First-principles data

Within EAM (force field), Zr2WAu (Fm-3m) is found to have a lowest Γ-point phonon frequency excluding acoustic modes (imaginary reported as negative) of 93.56 cm^-1.

Within PET-MAD-S 1.6 (machine-learned potential), SiO2 (Pna21) is found to have a lowest Γ-point phonon frequency excluding acoustic modes (imaginary reported as negative) of 99.33 cm^-1.

Within MACE-MPA-0 (machine-learned potential), In3Al2P2Bi3 (R3m) (on the lattice of In3Al2P2Sb3) is found to have a lowest Γ-point phonon frequency excluding acoustic modes (imaginary reported as negative) of 17.65 cm^-1.

Within DFT (r2SCAN), Ir3WO8 (Immm) is found to have a lowest Γ-point phonon frequency excluding acoustic modes (imaginary reported as negative) of 129.8 cm^-1.

V2Se3 (C2/m) was studied in rVV10, where its lowest Γ-point phonon frequency excluding acoustic modes (imaginary reported as negative) equals 72.76 cm^-1.

Within DFT (r2SCAN), orthorhombic MgSiN2 (+2.25% biaxial strain in the (100) plane) is found to have a lowest Γ-point phonon frequency excluding acoustic modes (imaginary reported as negative) of 217.9 cm^-1, an ε∞ (isotropic average) of 4.131 and a long-wavelength index of refraction (isotropic average) of 2.033.

WTaGeSi3 (Cm) was studied in PET-OMAD-S (machine-learned potential), where its lowest Γ-point phonon frequency excluding acoustic modes (imaginary reported as negative) equals 137.4 cm^-1.

Within PET-MAD-S 1.6 (machine-learned potential), FrK4Br5 (Immm) is found to have a lowest Γ-point phonon frequency excluding acoustic modes (imaginary reported as negative) of 23.80 cm^-1.

Pb2Cd2S3Te (Cm) (-0.8% uniaxial strain along [010]) was studied in PET-MAD-S 1.6 (machine-learned potential), where its lowest Γ-point phonon frequency excluding acoustic modes (imaginary reported as negative) equals 37.33 cm^-1.

Ta4Cr3 (P6/mmm) was studied in BEEF-vdW, where its lowest Γ-point phonon frequency excluding acoustic modes (imaginary reported as negative) equals 107.8 cm^-1.

CsKP2O4 (C2) was studied in DFT (PBEsol), where its lowest Γ-point phonon frequency excluding acoustic modes (imaginary reported as negative) equals -112.0 cm^-1, its ε∞ (isotropic average) equals 3.207 and its long-wavelength index of refraction (isotropic average) equals 1.791.

Na2InPb (F-43m) was studied in DFT (LDA), where its lowest Γ-point phonon frequency excluding acoustic modes (imaginary reported as negative) equals 75.50 cm^-1.